| Formula | Space group | System | Functional | Remark | Result |
|---|---|---|---|---|---|
| Mn2Ga5 | P4/mbm | - | DFT-r2SCAN | - | per-axis rms displacement of Mn atoms from equilibrium at 0 K 0.042 Å; per-axis rms displacement of Ga atoms from equilibrium at 0 K 0.043 Å |
| InMg$_3$Sn | P2$_1$/m | - | DFT-r2SCAN | - | absorptive part of the interband relative permittivity at 0.5 eV 150; absorptive part of the interband relative permittivity at 0.75 eV 94; absorptive part of the interband relative permittivity at 1 eV 66; absorptive part of the interband relative permittivity at 1.25 eV 65; absorptive part of the interband relative permittivity at 1.5 eV 53; absorptive part of the interband relative permittivity at 2 eV 23 |
| Cs4RbAgO2Se | P4/mmm | - | DFT-HSE06 | - | ρ$_{calc}$ 4.164 g/cc; average nearest-neighbour interatomic distance 2.724 Å; length of lattice vector a 5.908 Å; lattice parameter c 9.550 Å; Ag-site bond length averaged over the 2 nearest neighbours 2.017 Å |
| In$_2$Mg$_7$Ni$_2$ | Immm | - | DFT-r2SCAN | - | magnitude of the In quadrupole coupling constant 122 MHz; highest nuclear quadrupole resonance frequency of indium 20.2 MHz |
| NiSr$_8$ | Fm-3m | (211) facet | DFT-r2SCAN | perhaps lowered by a distortion | surface energy per unit area 0.39 J m-2 |
| MgGaAlO4 | Imma | - | DFT-HSE06 | - | calculated smallest direct band-gap energy E$_g$,dir 5.30 eV; calculated energy gap including spin-orbit interaction 5.29 eV |
| SSe | C2 | p-type transport | HSE06 with spin–orbit coupling | - | maximum power factor per unit relaxation time (PF/τ) at 300 K 12 ×10¹⁰ W/(m K² s); maximum power factor per unit relaxation time (PF/τ) at 600 K 32 ×10¹⁰ W/(m K² s); maximum power factor per unit relaxation time (PF/τ) at 900 K 48 ×10¹⁰ W/(m K² s) |
| AlB2N3 | P3m1 | +1% uniaxial strain along [11-20] | AM05 | - | calculated energy gap 2.94 eV |